| Formula | Symmetry | Method | Remark | Result |
|---|---|---|---|---|
| AlCrO3 | R-3 | r²SCAN | - | net moment per formula unit 0.00 μB |
| AlY3Sb4 | Pnma | r2SCAN+rVV10 | - | magnetic moment 0.00 μB/formula unit |
| Ga4Pt2Sc | P63/mmc | r²SCAN | - | net magnetic moment per formula unit 0.00 μB |
| Nb25Ca4O40 | P2/m | r²SCAN | - | total magnetic moment 0.00 μB per formula unit |
| CuNb4Si | P4/mcc | r²SCAN | - | total spin moment 0.00 μB/formula unit |
| CdHgSrF6 | P-62c | r2SCAN+rVV10 | - | total spin moment 0.00 μB/formula unit |
| HfAsTe | Immm | r2SCAN+D4 | - | total magnetic moment 0.00 μB/formula unit |
| Ir3Cr | Pm-3m | PBE | - | net magnetic moment 1.19 μB/formula unit |
| 2H-VTe2 | P63/mmc | rev-vdW-DF2 | other calculations of this phase find no net moment | magnetic moment per formula unit 0.85 μB |
| Cu8Ni2RuCo | I4/mmm | HLE17 | another spin order may be lower | net moment 3.28 μB/formula unit |
| GaAgU | P63/mmc | HSE06 | another spin order may be lower | net magnetic moment per formula unit 3.15 μB |
| Nb2PdSe6 | C2/m | r2SCAN+rVV10 | - | magnetic moment 0.00 μB/formula unit |